Computed values

We ran HSE12 on LaEuPo2 in P4/mmm and found that its unit cell volume (4 atoms) is 148.0 Å³. We ran PBEsol on Cd2SiF8 in C2/m and found that its unit cell volume (22 atoms) is 278.8 Å³.